Computed values

Co<sub>2</sub>PSiY (space group I4mm); PBEsol+DMFT; largest long-lived d-shell local moment in the paramagnetic state: 0.234 μ_B; maximum instantaneous local moment of a d shell: 1.371 μ_B
Ge2ON2 (space group Cmc21), Er on Ge's site; r2SCAN with HSE06 band edges (remark: further charges may be stable); zero-phonon line (ZPL) for electron capture at q = 0: 3.00 eV; lattice reorganization energy λ (e⁻ capture, initial q = 0): 0.87 eV; mean energy of the phonons coupled to electron capture by a center of charge 0: 56 meV; lower limit of the Huang-Rhys parameter for electron capture at q = 0: 15.4; classical nonradiative multiphonon (NMP) barrier for electron capture in charge state 0: 1.31 eV; luminescence band maximum for radiative capture of an electron by the defect with charge 0: 2.13 eV
monoclinic AlNbO<sub>4</sub>(110) covered by cubic GaSb(110); r2SCAN+rVV10; work of separation (WoS): 0.53 J m-2; minimum atom–atom distance between film and substrate: 2.01 Å; interface dipole potential: 0.21 eV
Ni<sub>4</sub>O<sub>8</sub>Sr (space group R-3m), start: r²SCAN+U; G₀W₀@r2SCAN+U with spin-orbit coupling; conduction-band-edge exchange splitting ΔE<sub>ex</sub> (G₀W₀/r²SCAN+U, with SOC): 0.00 eV
LiNiS<sub>3</sub>U (space group P2<sub>1</sub>/m); r2SCAN; abs(m<sub>spin</sub>) on Ni (SOC): 0.76 μ_B; abs(m<sub>spin</sub>) on U (SOC): 1.74 μ_B; abs(m<sub>spin</sub>) on S (SOC): 0.09 μ_B; net μ<sub>spin</sub> (SOC): 0.90 μB per formula unit
Fe<sub>4</sub>Ni<sub>2</sub>Pt (space group Cmmm); r2SCAN; largest site-resolved magnetic moment: 3.04 μ_B; magnetization: 1.84 T; absolute DOS spin polarization at E<sub>F</sub>: 62 %; energetic preference for ferromagnetism over the lowest-lying alternative ordering: 21 meV per magnetic atom
CrGaO<sub>6</sub>Te (space group P4<sub>2</sub>nm); r2SCAN+U; phonon cutoff frequency: 795 1/cm; first moment of the normalized phonon density of states: 423 1/cm; Debye temperature θ<sub>D</sub> from the average phonon frequency: 811 K; largest frequency gap in the phonon band structure: 52 1/cm; ZPE: 78.6 meV per atom; mass-specific isochoric heat capacity at 298 K: 0.458 J/(g K)
AuGaPd<sub>2</sub> (space group Fmmm); r2SCAN; σ<sub>abs</sub>/V for a small spherical nanoparticle in water at λ = 400–700 nm: 16 μm²/μm³; σ<sub>abs</sub>/V for a small spherical nanoparticle in water at λ = 700–1350 nm: 3.5 μm²/μm³